First-principles data

Within r2SCAN meta-GGA, SrIrZnSn2 (No. 129) is found to have an interband ε2 (0.5 eV) of 54, an interband ε2 (0.75 eV) of 29, an interband ε2 (1 eV) of 24, an interband ε2 (1.25 eV) of 20, an interband ε2 (1.5 eV) of 16 and an interband ε2 (2 eV) of 21.
Within r²SCAN+rVV10, SrHg(110) (Pm-3m) on an Al2TiO5(010) (Cmcm) substrate is found to have a shortest distance across of 2.53 Å and an interface dipole of -1.85 eV.